First-principles data

With r2SCAN meta-GGA, we obtain for Cu3TaS2Te2 (space group Cmm2) (at 4 GPa) a lowest zone-center optical phonon frequency (negative if imaginary) of 67.16 cm-1, a mean high-frequency relative permittivity of 8.104 and a polarization-averaged long-wavelength refractive index of 2.847.